formula & symmetry & system & method & result \\
\hline
Mg$_2$TiO$_3$ & No. 164 & - & r²SCAN+U & computed band gap E$_g$ 1.29 eV \\
Gd$_2$W$_2$O$_9$ & No. 14 & at 300 K & r²SCAN & median speed of heat-carrying phonons along the highest-κ direction 2.3 km s⁻¹; τ$_{median}$ of heat carriers along the axis of largest κ 12 ps \\
ordered Hf$_{0.5}$Zr$_{1.5}$Cu & No. 123 & - & r²SCAN & ΔH$_f$ -0.08 eV atom⁻¹ \\
Tl$_2$MgVF$_6$ & No. 225 & - & r²SCAN+U & ΔE$_{hull}$ 3 meV atom⁻¹; mass per unit volume 7.04 g cm⁻³; energy of formation including the spin-orbit interaction -2.810 eV atom⁻¹ \\
YTiIrO$_6$ & No. 15 & - & r²SCAN & critical temperature for antiferromagnetic order 54 K; magnetic transition temperature (MFA) 78 K; bandwidth of spin-wave excitations 42 meV; largest spin-wave velocity 9.0 km s⁻¹ \\
ScZr$_2$Ni$_3$Al$_3$ & No. 38 & - & r²SCAN & ΔH$_f$ -0.67 eV atom⁻¹ \\
HfTiAl & No. 194 & - & r²SCAN & PDOS(E$_F$) of hafnium 5d orbitals per eV per atom of Hf 0.89; PDOS(E$_F$) of titanium 3d orbitals per eV per atom of Ti 1.33; PDOS(E$_F$) of aluminum 3p orbitals per eV per atom of Al 0.19 \\
Y3VO5(OH)3 & P21/m & - & r²SCAN+U & u$_{rms}$(Y) along a at 298 K 0.067 angstrom; u$_{rms}$(Y) along b at 298 K 0.069 angstrom; root-mean-square displacement of yttrium along the c axis at 298 K 0.064 angstrom; u$_{rms}$(V) along a at 298 K 0.057 angstrom; u$_{rms}$(V) along b at 298 K 0.065 angstrom; root-mean-square displacement of vanadium along the c axis at 298 K 0.065 angstrom \\